formula & symmetry & system & method & remark & average lattice thermal conductivity at 300 K from the Boltzmann transport equation (HSE06, mass of one element changed) [W/(m·K)] & largest eigenvalue of the κ_l tensor at 300 K (Peierls–Boltzmann equation, HSE06, mass of one species rescaled) [W/(m·K)] & phonon thermal conductivity κ_ph in the lowest-κ direction at 300 K, from the Boltzmann equation with the HSE06 hybrid functional and a modified mass for one element [W/(m·K)] & lattice thermal conductivity anisotropy ratio κ_max/κ_min at 300 K (BTE, HSE06, one element's mass changed) & average κ_L without isotope scattering at 300 K (HSE06 BTE, one element's mass modified) [W/(m·K)] & lattice thermal conductivity along the a axis at 300 K from the Boltzmann transport equation using HSE06, with the mass of one element altered [W/(m·K)] \\
\hline
Mn2CrSbO6 & R3, rhombohedral & temperature: 300, mass of: O, mass: 64.0 & Boltzmann equation in the hybrid HSE06, with O's mass set to 64 & without scattering by spins & 6.17 & 7.18 & 4.16 & 1.73 & 6.18 & 7.18 \\